First-principles data

* Fe2RhPd in P4/mmm, #123: r²SCAN total spin moment 7.90 μB/formula unit
* MnGaCl5 in C2/c, #15: r2SCAN+U+rVV10 total spin moment 0.00 μB per formula unit
* CsSc3Zr2N6 in P-3m1, #164: PBEsol magnetic moment 0.00 μB/formula unit
* KNa2TlBr4 in Imma: r²SCAN net moment per formula unit 0.00 μB
* MgCdV2O7 in Ima2, #46: PBE+U total spin moment 0.00 μB/formula unit
* TlAgPuS3 in Cmcm, #63: r²SCAN net moment 4.00 μB/formula unit
* CoCO3 in R-3c, #167: r2SCAN+rVV10 magnetic moment per formula unit 0.00 μB
* Hf2PdSb3 in P-4m2, #115: r²SCAN total spin moment 0.00 μB/formula unit
* RuIr2Ge in Fm-3m, #225: WC (remark: another spin order may be lower) net moment per formula unit 1.51 μB
* La12Co5Sn in Immm: r²SCAN net moment per formula unit 0.00 μB
* Cu16RuMo7O32 in P1, #1: r²SCAN total spin moment 0.00 μB per formula unit
* MgPd3Ni2 in P-3m1, #164: WC (remark: another spin order may be lower) magnetic moment 1.43 μB/formula unit
* FeAl in Pm-3m: HISS (remark: other calculations of this phase find no net moment) magnetic moment 2.58 μB/formula unit
* MnNiTi2O6 in R3, #146: r²SCAN (remark: not the ground state) magnetic moment 7.0 μB/formula unit
* RbAg7B24O40 in P1, #1: r2SCANh total spin moment 0.00 μB/formula unit
* Ni6AuZn2 in C2/m, #12: r²SCAN total magnetic moment 2.49 μB/formula unit
* LaPd3Pt2 in P6/mmm, #191: r²SCAN total magnetic moment per formula unit 0.00 μB
* CeFeAu6 in Fm-3m, #225: PBE magnetic moment 0.00 μB per formula unit
* Gd2InGe2 in P4/mbm, #127: PBE+U total spin moment per formula unit 0.00 μB
* YbSBr in Pmmn: r2SCAN+rVV10 (remark: the magnetic order is undecided) net moment 0.00 μB/formula unit
* Zr2Hg4In2N in P-3m1, #164: r2SCAN+rVV10 magnetic moment per formula unit 0.00 μB
* KTi2VF10 in Fdd2, #43: r²SCAN (remark: another spin order may be lower) total magnetic moment per formula unit 3.99 μB
* BeNiMnO4 in Pnma, #62: r2SCAN+U net moment 1.00 μB/formula unit
* ZrMoWTiO8 in Pm: AM05 (remark: another spin order may be lower) total spin moment 1.44 μB per formula unit
* TiCo in Pm-3m, #221: r²SCAN (remark: doubtful) net magnetic moment 0.89 μB per formula unit
* Fe4GeN5 in P1, #1: r²SCAN M_tot 4.0 μB per formula unit
* AgMg2AlSe4 in I-42m, #121: HSE06 total spin moment 0.00 μB per formula unit
* CaZnGa in P-6m2, #187: r²SCAN total spin moment per formula unit 0.00 μB
* DyTi2Ga4 in I4/mmm, #139: PBEsol (remark: other calculations of this phase find no net moment) magnetic moment 4.62 μB/formula unit
* SbTe3 in R-3m, #166: optB86b-vdW net moment per formula unit 0.00 μB
* thiospinel FeSc2S4: r²SCAN net moment per formula unit 0.00 μB
* Ba4AuZn in P4/mmm, #123: r2SCAN+rVV10 net magnetic moment 0.63 μB per formula unit